DFT results

| Crystal | Space group | System | Functional | Remark | Result |
|---|---|---|---|---|---|
| α-quartz SiO₂ | P3₂21, No. 154 | V_O-F_O | DFT-HSE06 | - | transition level above valence band (+1/0) 5.01 eV; transition level below conduction band (+1/0) 2.78 eV; transition level above valence band (0/-1) 5.37 eV; transition level below conduction band (0/-1) 2.41 eV |
| Ba₄Sb₆O₁₉ | I23, No. 197 | Si_Sb | DFT-HSE06 | further charges may be stable | transition level above valence band (0/-1) 1.00 eV; transition level below conduction band (0/-1) 1.78 eV |
| Cu2HgSnSeS3 | Cm | Co on Sn's site | r2SCAN with HSE06 band edges | - | transition level above valence band (+1/-1) 0.37 eV; transition level below conduction band (+1/-1) 0.25 eV |
| AgZn₂AlTe₄ | I4̄2m, No. 121 | Hᵢ | r2SCAN+rVV10 with HSE06 band edges | - | transition level above valence band (+1/-1) 0.90 eV; transition level below conduction band (+1/-1) 1.18 eV |